Simulation summary

With r²SCAN, we obtain for SrZn2Sn2 (P21/m) a cell volume (10 atoms) of 242.4 Å³.
Calculations on CsRbBr2F2 (Cmcm) with HSE yield a cell volume of 716.1 Å³ and a number of formula units Z of 4.
Calculations on CsIO3 (R3m) with HSE yield a cell volume (hexagonal axes, Z = 3) of 316.5 Å³.
Calculations on SrAg2Te2 (I4/mmm) with HSE yield a cell volume (Z = 2) of 279.7 Å³.
Calculations on RbLaSn2O6 (I-42m) with GGA-PBE yield a cell volume of 287.0 Å³ and a number of atoms in the cell of 20.
With r²SCAN+rVV10, we obtain for K6SbCl3 (Pmn21) a cell volume of 744.8 Å³ and a number of atoms in the cell of 20.
Calculations on HfTi2InB (P4/mmm) with BEEF-vdW yield a cell volume (5 atoms) of 87.12 Å³ and a volume per atom of 17.42 Å³.
Calculations on beta-CuCl with GGA-PBE yield a cell volume (4 atoms) of 79.90 Å³ and a volume per atom of 19.97 Å³.
Calculations on CoGaSn2Sb3 (P-1) with r²SCAN+rVV10 yield a cell volume (Z = 4) of 742.8 Å³.
With GGA-PBEsol, we obtain for Mg2Y4GeSb3 (Amm2) a cell volume of 496.9 Å³ and a number of formula units Z of 2.
Calculations on merenskyite (PdTe2) with rev-vdW-DF2 yield a cell volume of 74.16 Å³ and a number of atoms in the cell of 3.
With EAM (force field), we obtain for L12 AgPt3 (Pm-3m) a cell volume of 60.25 Å³ and a number of atoms in the cell of 4.
With r²SCAN, we obtain for ZrPbO4 (I-4m2) a cell volume of 183.7 Å³ and a number of formula units Z of 2.
Calculations on Ta2Mo5 (I4/mmm) with SevenNet-l3i5 (machine-learned potential) yield a cell volume (Z = 2) of 230.8 Å³.
With r²SCAN, we obtain for Y2SiI (P-3m1) a cell volume (4 atoms) of 117.5 Å³.
With HSE06+D3, we obtain for Tl3CuTeSe (I213) a cell volume (Z = 8) of 1563 Å³.